Calculated properties

[PBEsol] 1T-SiTe2: square-wire resistivity ρ (w = 8 nm, T = 300 K) = 59.9 uOhm cm